Computed values

[r²SCAN+rVV10] film of CoSi(110) [P2_13] on BaHBr(001) [P4/nmm], coincidence cell 2: closest atomic contact across the interface = 2.75 Å, interface dipole (ID) = 0.441 eV
[r²SCAN+rVV10] film of SmRh(110) [Pm-3m] on HfSiO4(110) [I4_1/amd]: closest atomic contact across the interface = 2.25 Å, interface dipole (ID) = -0.93 eV
[r²SCAN+rVV10] Ccce AuSn4(010) on P-4m2 InGaSb2(100) [zincblende (110)]: closest atomic contact across the interface = 2.81 Å, interface dipole (ID) = -0.11 eV
[r²SCAN+rVV10] film of ZrSi2(010) [Cmcm] on As2Te3(201) [C2/m]: closest atomic contact across the interface = 2.57 Å, interface dipole (ID) = -1.16 eV
[r²SCAN+rVV10] Pm-3m ThTe(100) on P41212 TeO2(100): closest atomic contact across the interface = 3.48 Å, interface dipole (ID) = -0.03 eV
[r²SCAN+rVV10] film of PdTe(10-10) [P6_3/mmc] on InGaO3(11-20) [P6_3/mmc]: closest atomic contact across the interface = 2.75 Å, interface dipole (ID) = -0.25 eV
[r²SCAN+rVV10] Fm-3m TaN(100) on R-3m RbErS2(10-14): closest atomic contact across the interface = 2.28 Å, interface dipole (ID) = 0.89 eV
[r²SCAN+rVV10] film of Cu(100) [Fm-3m] on InF3(10-14) [R-3c], coincidence cell 2: closest atomic contact across the interface = 2.01 Å, interface dipole (ID) = -2.68 eV
[r²SCAN+rVV10] film of Pd7Se2(001) [P2_1/c] on LiCoO2(10-14) [R-3m]: closest atomic contact across the interface = 2.07 Å, interface dipole (ID) = 0.57 eV
[r²SCAN+rVV10] film of CuAl2(110) [I4/mcm] on AlN(11-20) [P6_3mc], coincidence cell 2: closest atomic contact across the interface = 1.86 Å, interface dipole (ID) = 1.14 eV
[r²SCAN+rVV10] I4/mmm ZrAl3(001) on I4/mmm Sr3Ti2O7(001): closest atomic contact across the interface = 2.07 Å, interface dipole (ID) = 2.90 eV
[r²SCAN+rVV10] film of Cu3NbS4(110) [P-43m] on La2Hf2O7(110) [Fd-3m]: closest atomic contact across the interface = 1.91 Å
[r²SCAN+rVV10] F-43m TaRuSb(110) on Pn-3m Cu2O(110): closest atomic contact across the interface = 2.03 Å
[r²SCAN+rVV10] film of BaTiSi3O9(0001) [P-6c2] on Ba2ZnN2(110) [I4/mmm]: closest atomic contact across the interface = 1.67 Å, interface dipole (ID) = 2.38 eV
[r²SCAN+rVV10] Fd-3m TiW(100) [bcc (100)] on Pnna GeAsSe(001): closest atomic contact across the interface = 2.47 Å, interface dipole (ID) = -1.33 eV
[r²SCAN+rVV10] Pm-3n Mo3Ge(110) on I-42d AgAlTe2(110): closest atomic contact across the interface = 2.62 Å, interface dipole (ID) = -0.43 eV